Simulation summary

## InGaAl4Sb4As2 (Cm)
GGA-PBEsol results
volume of the unit cell (24 atoms): 668.8 Å³

## Cs4EuMgTe4 (No. 23)
GGA-PBE results
volume of the unit cell: 996.0 Å³
number of atoms in the cell: 20
volume per atom: 49.80 Å³